Calculated properties

tetragonal ErIr2Si2 (I4/mmm); PBEsol (remark: other calculations of this phase find no net moment); total spin moment 2.51 μB/formula unit